r²SCAN+SOC gives aluminum incorporated on the platinum sublattice (AlPt) (next to 12 Pt) in Pt7Pd (space group Fm-3m, No. 225) (1 of 28 replaced) an energy of substitution of -2.81 eV.
LDA predicts that nitrogen incorporated on the oxygen sublattice (NO) (2-fold site) in clinopyroxene NaInGe2O6 (1 of 24 replaced) (remark: doubtful: it includes the strain energy of another functional's geometry) has an energy of substitution of 4.60 eV.
optB88-vdW gives lithium incorporated on the silicon sublattice (LiSi) in ε-FeSi (1 of 16 replaced) (remark: doubtful: it includes the strain energy of another functional's geometry) an energy of substitution of 1.21 eV.
optB88-vdW gives indium incorporated on the aluminum sublattice (InAl) (5-fold site) in La2CuGa4Al3 (space group C222, No. 21) (1 of 9 replaced) (remark: doubtful: it includes the strain energy of another functional's geometry) an energy of substitution of 0.56 eV.
PET-OMat-S (machine-learned potential) gives Cu substituting for Rh in Mg2RhAu (space group Fm-3m) (1 in 8) an energy of substitution of 0.79 eV.
PET-MAD-S 1.6 (machine-learned potential) gives tin incorporated on the antimony sublattice (SnSb) in ordered In0.25Ga0.75P0.75Sb0.25 (space group Pmm2, No. 25) (1 of 4 replaced) an energy of substitution of 0.25 eV.
PBEsol predicts that nickel incorporated on the copper sublattice (NiCu) in Pd5AuCu2 (space group I4/mmm, No. 139) (1 of 8 replaced) has an energy of substitution of 0.40 eV.
MACE-MPA-0 (machine-learned potential) predicts that Mn substituting for Rh in V3RhAu (space group I4mm) (1 in 5) has an energy of substitution of 0.56 eV.
SCAN predicts that lutetium incorporated on the magnesium sublattice (LuMg) (site 2 of 2) in MgBiO3 (space group R3, No. 146) (1 of 8 replaced) (remark: doubtful: it includes the strain energy of another functional's geometry) has an energy of substitution of -2.44 eV.
HSE06 gives bismuth incorporated on the arsenic sublattice (BiAs) (site 6 of 6) in ordered GaP0.125As0.75Sb0.125 (space group Pm, No. 6) (1 of 12 replaced) (remark: doubtful: it includes the strain energy of another functional's geometry) an energy of substitution of 1.24 eV.
PBEsol gives Pd substituting for Ti (site 1 of 2) in BaTiO3 (space group C2221) (1 in 6) (remark: doubtful) an energy of substitution of 8.37 eV.
SOGGA11 gives Ge substituting for Ga (next to 5 Ga, 1 Sn and 6 Ti) in Ti4Ga5Sn (space group P4/m) (1 in 15) (remark: doubtful: it includes the strain energy of another functional's geometry) an energy of substitution of -0.15 eV.